Q: What does r²SCAN give for LaPt2Ga5 [Immm]?
A: The plasma frequency is 5.03 eV, the rms Fermi velocity is 8.06 ×10⁵ m/s, the resistivity times mean free path is 16.6 ×10⁻¹⁶ Ω m², the lowest plasma frequency is 4.12 eV, the highest plasma frequency is 5.64 eV and the resistivity times mean free path along best axis is 14.2 ×10⁻¹⁶ Ω m².

Q: What does r²SCAN give for BaCa2Au2 [I4/mmm]?
A: The plasma frequency is 3.36 eV, the rms Fermi velocity is 4.88 ×10⁵ m/s, the resistivity times mean free path is 22.4 ×10⁻¹⁶ Ω m², the lowest plasma frequency is 3.29 eV, the highest plasma frequency is 3.40 eV and the resistivity times mean free path along best axis is 22.0 ×10⁻¹⁶ Ω m².